DFT results

SnSiGe$_{2}$ (space group Pmm2) | TPSS | unit cell volume: 102.6 Å³ | number of formula units Z: 1
BaGeO3 (space group P212121) | GGA-PBEsol | unit cell volume: 335.8 Å³ | number of formula units Z: 4
CdGeTeO$_{6}$ (space group P312) | HSE06 | unit cell volume (9 atoms): 107.9 Å³
HfVMoSi6 (space group P2) | PET-MAD-S 1.6 (machine-learned potential) | unit cell volume (9 atoms): 124.5 Å³
Y$_{10}$NiAl$_{3}$ (space group P6$_{3}$/mmc) | r²SCAN | unit cell volume: 770.3 Å³ | number of atoms in the cell: 28 | volume per atom: 27.51 Å³
Cs$_{2}$HfClBr$_{5}$ (space group I4mm) | r²SCAN | unit cell volume (18 atoms): 645.9 Å³
Zr$_{2}$OS (space group P6$_{3}$/mmc) | LDA | unit cell volume (8 atoms): 112.0 Å³
ScHf7Pt8Ge8 (space group F-43m) | r²SCAN | unit cell volume (96 atoms): 1854 Å³ | volume per atom: 19.31 Å³
NbPt$_{5}$Cu$_{2}$ (space group I4/mmm) | r²SCAN | unit cell volume (Z = 2): 233.3 Å³
Na$_{3}$AsS$_{4}$ (space group I$\bar{4}$3m) | r²SCAN | unit cell volume: 349.6 Å³ | number of atoms in the cell: 16
Ir$_{7}$In (space group Fm$\bar{3}$m) | LDA | unit cell volume (32 atoms): 461.5 Å³
Na (space group Im$\bar{3}$m) | LDA | unit cell volume (2 atoms): 66.74 Å³
ordered InP$_{0.5}$As$_{0.5}$ (space group P$\bar{4}$m2) | GGA-PBE | unit cell volume (4 atoms): 111.5 Å³ | volume per atom: 27.87 Å³
Ta$_{3}$NbC$_{2}$N$_{2}$ (space group I4/mmm) | GGA-PBEsol | unit cell volume: 171.5 Å³ | number of formula units Z: 2 | volume per atom: 10.72 Å³
Rb$_{2}$PbZnF$_{6}$ (space group Fm$\bar{3}$m) | BEEF-vdW | unit cell volume: 754.9 Å³ | number of formula units Z: 4
CuGeNO (space group Pmc2$_{1}$) | r²SCAN | unit cell volume: 105.8 Å³ | number of formula units Z: 2 | volume per atom: 13.23 Å³
Ta3W2Mo (space group Cmmm) | PET-MAD-S 1.6 (machine-learned potential) | unit cell volume: 404.2 Å³ | number of atoms in the cell: 24 | volume per atom: 16.84 Å³
NaCaSbTe$_{3}$ (space group Imm2) | r²SCAN+rVV10 | unit cell volume: 374.6 Å³ | number of atoms in the cell: 12 | volume per atom: 31.22 Å³
GeSi$_{3}$O$_{8}$ (space group Pmmm) | PW91 | unit cell volume: 102.7 Å³ | number of formula units Z: 1 | volume per atom: 8.556 Å³
MgO (space group F$\bar{4}$3m) | RPBE | unit cell volume (Z = 4): 103.4 Å³ | volume per atom: 12.93 Å³
LaAlGe (space group I4$_{1}$md) | PET-OMat-S (machine-learned potential) | unit cell volume (12 atoms): 284.0 Å³
Heusler Rh$_{2}$CuSn | PET-OMat-S (machine-learned potential) | unit cell volume (Z = 4): 239.7 Å³
Cs$_{2}$Hg$_{2}$Te$_{3}$ (space group C2/m) | HSE06 | unit cell volume: 608.7 Å³ | number of formula units Z: 2
YZrP2 (space group R-3m) | r²SCAN | unit cell volume (hexagonal axes, Z = 3): 245.2 Å³